{"compound": "MgBiAsO4", "space_group": "Cm", "method": "MACE-MPA-0 (machine-learned potential)", "cell volume (14 atoms) [Å³]": 212.1}
{"compound": "V2CoB6", "space_group": "R-3m", "method": "PBE", "cell volume V (hexagonal axes, 27 atoms) [Å³]": 210.6}
{"compound": "triclinic In₂Al₂N₂PAs", "space_group": "P1", "method": "CHGNet 0.3.0 (machine-learned potential)", "unit cell volume (Z = 1) [Å³]": 145.6}
{"compound": "tetragonal Ag₂KSbS₄", "space_group": "I4̄2m", "method": "vdW-DF-C09", "remark": "doubtful: it relaxed to a cell whose proportions differ from the given one's by over 8%", "conventional cell volume [Å³]": 393.3, "number of formula units Z": 2}
{"compound": "rock salt vanadium(III) nitride", "method": "PBEsol", "unit cell volume [Å³]": 67.60, "number of atoms in the cell": 8}
{"compound": "monoclinic Nb₂Ti₃CN₄", "space_group": "C2/m", "method": "r²SCAN", "unit cell volume (Z = 2) [Å³]": 202.8}
{"compound": "tetragonal Al₄Ga₃Ca", "space_group": "P4/mmm", "method": "LDA", "unit cell volume [Å³]": 152.3, "number of atoms in the cell": 8, "volume per atom [Å³]": 19.04}
{"compound": "orthorhombic NbTaVC₃", "space_group": "Imm2", "method": "r²SCAN", "unit cell volume [Å³]": 126.3, "number of atoms in the cell": 12}
{"compound": "Hg3TiS2F6", "space_group": "P-3m1", "method": "r²SCAN+rVV10", "unit cell volume [Å³]": 219.8, "number of formula units Z": 1}
{"compound": "rhombohedral MgLi₄Sb₂", "space_group": "R3̄m", "method": "HSE06", "volume of the unit cell (hexagonal axes, Z = 3) [Å³]": 418.7}
{"compound": "monoclinic ZnBeTeS", "space_group": "Cm", "method": "BEEF-vdW", "unit cell volume (Z = 4) [Å³]": 347.1}
{"compound": "cubic Al₂CuPt", "space_group": "Fm3̄m", "method": "r²SCAN+rVV10", "unit-cell volume (16 atoms) [Å³]": 217.5}
{"compound": "rhombohedral Al₈Cu₁₁Ni", "space_group": "R3̄m", "method": "r²SCAN", "conventional cell volume (hexagonal axes, 60 atoms) [Å³]": 749.4, "volume per atom [Å³]": 12.49}
{"compound": "rhombohedral magnesium germanium nitride", "space_group": "R3m", "method": "MACE-MPA-0+D3(BJ) (machine-learned potential)", "volume of the conventional unit cell (hexagonal axes) [Å³]": 146.2, "number of formula units Z": 3}
{"compound": "L12 Pt₃Sc", "space_group": "Pm3̄m", "method": "LAK", "unit cell volume [Å³]": 65.44, "number of formula units Z": 1}
{"compound": "SrPbZr2S6", "space_group": "Pmm2", "method": "PET-MAD-S 1.6 (machine-learned potential)", "unit cell volume (10 atoms) [Å³]": 258.1, "volume per atom [Å³]": 25.81}
{"compound": "Sc4N3", "space_group": "R-3m", "method": "r²SCAN", "cell volume V (hexagonal axes) [Å³]": 280.6, "number of formula units Z": 3}
{"compound": "cadmium silicon diphosphide chalcopyrite", "method": "r²SCANh", "cell volume [Å³]": 338.4, "number of formula units Z": 4}
{"compound": "orthorhombic Ir₅Hf₃", "space_group": "Pbam", "method": "PET-OMAD-S (machine-learned potential)", "unit cell volume (Z = 2) [Å³]": 256.9, "volume per atom [Å³]": 16.06}
{"compound": "cubic Cd₆Yb", "space_group": "I23", "method": "r²SCAN+D4", "unit cell volume (Z = 24) [Å³]": 3738}
{"compound": "rock salt titanium(III) nitride", "space_group": "Fm3̄m", "method": "LAK", "volume of the conventional unit cell [Å³]": 78.25, "number of formula units Z": 4}
{"compound": "orthorhombic VMgO₃", "space_group": "Cmcm", "method": "r²SCAN", "volume of the conventional unit cell [Å³]": 277.2, "number of formula units Z": 4}
{"compound": "LaVI5O16", "space_group": "P21/c", "method": "B3LYP", "conventional cell volume (92 atoms) [Å³]": 1519}
{"compound": "orthorhombic lanthanum orthoantimonate", "space_group": "Pbcn", "method": "MACE-MPA-0+D3(BJ) (machine-learned potential)", "unit cell volume [Å³]": 361.8, "number of formula units Z": 4, "volume per atom [Å³]": 15.07}